First-principles data

Within r²SCAN, La3Ni2Rh6Pt (R-3m) is found to have a ratio of absorption cross-section to particle volume for a small sphere suspended in water at wavelengths of 400 to 700 nm of 13 μm²/μm³ and a ratio of absorption cross-section to particle volume for a small sphere suspended in water at wavelengths of 700 to 1350 nm of 3.2 μm²/μm³.